Simulation summary

Task: estimate the optB88-vdW result for BN (space group P-6m2, #187).
Answer: unit cell volume 35.18 Å³ and number of atoms in the cell 4

Task: estimate the r2SCANh result for Ca3Sb2 (calcium antimonide) (space group P-3m1, #164).
Answer: unit-cell volume (Z = 1) 170.0 Å³

Q: What does r2SCAN+U give for LiCu3Mn5O12 (lithium copper manganese oxide) (space group I2_12_12_1, #24)?
A: The volume of the unit cell is 843.4 Å³ and the number of formula units Z is 4.

Q: What does DFT-r2SCAN give for NiIn2 (space group Fm-3m)?
A: The unit cell volume (12 atoms) is 234.2 Å³.